At the PBEsol level, hcp Li (P63/mmc) (remark: without LO-TO splitting) shows a highest zone-center phonon of 325 cm-1.

According to r2SCAN+U, Fe2 Ir1 O6 (P4$_2$/mnm, tetragonal) has a magnetic moment of 0.0 μB/atom.